Calculated properties

Ti3Ru3BP2 (space group P-62m) by TM (remark: doubtful: it includes the strain energy of another functional's geometry) -> formation energy -1.00 eV/atom
ordered Y3GeTe0.5Se1.5 (space group C2/m) by r2SCAN+rVV10 -> states at the Fermi level per eV per atom of its element (Y 4d) 0.46, states at the Fermi level per eV per atom of its element (Ge 4s) 0.002, states at the Fermi level per eV per atom of its element (Ge 4p) 0.091, states at the Fermi level per eV per atom of its element (Te 5s) 0.003, states at the Fermi level per eV per atom of its element (Te 5p) 0.073, states at the Fermi level per eV per atom of its element (Se 4p) 0.050
FrIrF6 (space group C2/m) by r²SCAN -> electron density of states mass 19 m_e, effective density of conduction states at 300 K 2.1e+21 per cm³, distance to the next conduction band of its spin 0.00 eV, hole mass 20 m_e, hole density of states mass 14 m_e, effective density of valence states at 300 K 1.3e+21 per cm³
monoclinic barium carbonate (space group P2_1/m), calculated at 300 K by r²SCAN -> cubic forces at classical thermal displacements percent of harmonic 13
C17H17N3OS (space group P-1) by r2SCAN+rVV10 -> field gradient Vzz (O) -13.1 ×10²¹ V/m², field gradient's asymmetry (O) 0.60, quadrupole coupling size (O) 8.08 MHz, highest NQR line (O) 2.29 MHz, field gradient Vzz (S) 16.1 ×10²¹ V/m², field gradient's asymmetry (S) 0.62
NaSn2VBr8 (space group P2/m) by r2SCAN+U+rVV10 -> hole mass (at 13° from the normal to the ab plane) 0.47 m_e, hole mass (at 13° from a) 1.4 m_e, hole mass (along b) 3.3 m_e
ScGaAl2N4 (space group Cmmm), at 12 GPa by r²SCAN -> lattice constant a 5.867 Å, lattice constant b 8.307 Å, lattice constant c 2.958 Å, density 5.176 g/cm³, mean distance to the nearest neighbour 2.058 Å, shortest distance from Ga to its first shell of neighbours 2.033 Å
a-Si–P–Ge–O (23 at.% Si, 5.8 at.% P, 3.6 at.% Ge and 67.6 at.% O) by r2SCAN+rVV10 (remark: a learned potential made the glass; this method failed its lab check; its conductivities tend to be low) -> Allen-Feldman thermal conductivity (100 K) 0.410 W/(m K), Allen-Feldman thermal conductivity (150 K) 0.551 W/(m K), Allen-Feldman thermal conductivity (200 K) 0.647 W/(m K), Allen-Feldman thermal conductivity (250 K) 0.716 W/(m K), Allen-Feldman thermal conductivity (400 K) 0.841 W/(m K), Allen-Feldman thermal conductivity (500 K) 0.888 W/(m K)
Sc2(SeO3)2(SeO4) (space group P21/c) by r2SCAN shifted to the HSE06 gap -> refractive index at 589 nm (perpendicular to the ab plane) 1.75, refractive index at 589 nm (along a) 1.86, refractive index at 589 nm (along b) 1.90
LaHf2Zn9 (space group R-3m) by r²SCAN -> net magnetic moment 0.15 μB/atom
C16H14N2O3S2 (space group P-1) by HSE06 -> calculated band gap 3.51 eV
TiCoRhSi (space group Cmme), superlattice with a 1 + 1 repeat by PBEsol -> density of states within about 0.4 eV of the Fermi level 0.626 states/eV per atom, spin polarisation near the Fermi level 3.51 %, largest spin moment on one atom 0.099 μB
W3Se2S4 (space group P3m1), holes by HSE06 + spin-orbit coupling -> Seebeck coefficient at 300 K (doping 1e+18 per cm³) 430 μV/K, Seebeck coefficient at 300 K (doping 1e+19 per cm³) 232 μV/K, Seebeck coefficient at 300 K (doping 1e+20 per cm³) 58 μV/K, Seebeck coefficient at 300 K (doping 1e+21 per cm³) 26 μV/K
C4H12Br4CuN2 (space group C2/c), pressure: 12 GPa by HSE06+D3 -> lattice constant a 9.502 Å, lattice constant b 6.207 Å, lattice constant c 14.87 Å, density 3.851 g/cm³, mean distance to the nearest neighbour 1.332 Å, shortest distance from N to its first shell of neighbours 1.028 Å
Co2CdGe2 (space group C2/m) by HISS -> calculated band gap 0.00 eV
CsCaHCl2 (space group P4/mmm) by r2SCAN+rVV10 shifted to the HSE06 gap -> refractive index at 589 nm (across c) 1.71, refractive index at 589 nm (along c) 1.69
Fm-3m K2SiF6(110) on Cmcm Sr2Ta2O7(010) by r2SCAN+rVV10 with HSE06 band edges -> valence offset (film less substrate) -2.66 eV, conduction offset (film less substrate) 3.19 eV
Cs2PtI2Br2 (space group Pmm2) by PBEsol -> elastic Debye temperature 100.3 K
cooperite (platinum monosulfide), electrons by PBEsol on HSE06 bands + spin-orbit coupling (remark: Along at least one direction, the mobility isn't converged) -> effective density of states at 300 K 2.5 ×10¹⁹ per cm³, modelled Seebeck coefficient at 1e18 per cm3 at 300 K -440 μV/K, modelled highest power factor at 300 K 43 μW/(cm K²), electronic permittivity 11.6, static permittivity 12.6, highest phonon energy 57 meV
Mg2NbN3 (space group C2/c) by optB88-vdW -> mean electron effective mass 0.64 m_e
Sr2Sc2Si2O (space group I4/mmm) by r²SCAN -> field gradient Vzz (Sr) 1.75 ×10²¹ V/m², field gradient's asymmetry (Sr) 0.00, quadrupole coupling size (Sr) 12.9 MHz, highest NQR line (Sr) 2.15 MHz, field gradient Vzz (Sc) -1.64 ×10²¹ V/m², field gradient's asymmetry (Sc) 0.77
a-Zr30.7Hf2.7O66.7 by r²SCAN (remark: a learned potential made the glass) -> static dielectric constant 24.770
YSc3O6 (space group P2_1/m) by r²SCAN -> rms displacement at 298 K (O, a) 0.072 Å, rms displacement at 298 K (O, b) 0.070 Å, rms displacement at 298 K (O, c) 0.068 Å
CuGe2As3 (space group Cc), (001) surface by r²SCAN -> surface energy 0.70 J/m2